With r2SCAN+rVV10 with HSE06 band edges, we obtain for the rhombohedral yttrium oxyfluoride (0001)/cubic germanium telluride (111) heterojunction a valence band offset of YOF with respect to GeTe of -3.39 eV and a conduction band offset of YOF with respect to GeTe of 2.99 eV.